Calculated properties

r2SCAN+rVV10 predicts that rhombohedral CmHCl2 (R3m) has a net magnetic moment of 0.00 μB per formula unit. r2SCAN gives cubic Cm (Fm-3m) a net magnetic moment of 0.00 μB per formula unit.